* intermetallic Ta5Ni in P63/mmc, no. 194: PBEsol+DMFT largest lasting magnetic moment of any d shell in the paramagnetic regime 0.068 μB, largest instantaneous d-shell magnetic moment 1.087 μB, mass enhancement factor 1.046
* IrCo5Ag2 in Amm2, +1% uniaxial strain along [001], other dimensions held: PBEsol+DMFT largest lasting magnetic moment of any d shell in the paramagnetic regime 1.596 μB, largest instantaneous d-shell magnetic moment 1.855 μB
* SnMn2S6 in P-3m1, on the lattice of TiMn2S6: PBEsol+DMFT largest lasting magnetic moment of any d shell in the paramagnetic regime 3.156 μB, largest instantaneous d-shell magnetic moment 3.391 μB
* Sr2MnZnO2Se2 in Cm, on the lattice of Sr2MnZnO2S2: PBEsol+DMFT largest lasting magnetic moment of any d shell in the paramagnetic regime 4.744 μB, largest instantaneous d-shell magnetic moment 4.771 μB